{"formula": "rhombohedral intermetallic Ru2RhNi2Ga5", "sg": "R-3m, rhombohedral", "case": "+0.5% [0001] uniaxial strain", "xc": "r2SCAN", "mean ε_trans [%]": -0.148}
{"formula": "triclinic C12H24N2S2", "sg": "P-1, triclinic", "case": "under 1.5 GPa pressure", "xc": "r2SCAN+rVV10", "volume [Å3/atom]": 7.9}
{"formula": "tetragonal beryllium silver fluoride BeAg2F4", "sg": "I-42m, tetragonal", "xc": "SCAN", "average electron effective mass [m0]": 0.57}
{"formula": "rhombohedral SnCuIr3Ta3NaGeSb2", "sg": "R3m, rhombohedral", "xc": "r2SCAN", "formation enthalpy [eV/atom]": -0.52}
{"formula": "YbMgNiH4", "sg": "P213", "xc": "r2SCAN", "bulk modulus B [GPa]": 54}
{"formula": "tetragonal lithium thallium gallium sulfide Li2TlGaS4", "sg": "I-4, tetragonal", "case": "fixed Li2TlGaSe4 cell", "xc": "SOGGA", "calculated smallest valence-to-conduction band gap at the same k-point [eV]": 1.535}
{"formula": "monoclinic ordered Mg0.4Hg0.2Zn0.4Se", "sg": "C2, monoclinic", "case": "temperature: 900, bands: hse06, carriers: electrons, doping: 19", "xc": "perturbation theory (r2SCAN)", "high-frequency dielectric constant used as input to AMSET": 5.9}
{"formula": "tetragonal intermetallic LaCu4", "sg": "I4/mmm, tetragonal", "xc": "r2SCAN", "real dielectric function ε1(633 nm)": -6.8, "imaginary dielectric function ε2(633 nm)": 15}